We ran r²SCAN on Y2Al3Si4 (space group Cmce) and found that its formation energy is -0.38 eV/atom.
When Zr2NbPt9 (space group P4/mmm) is calculated with r²SCAN, the states at Fermi level with spin-orbit coupling is 0.51 per eV per atom and the cohesive energy with spin-orbit coupling is 6.21 eV/atom.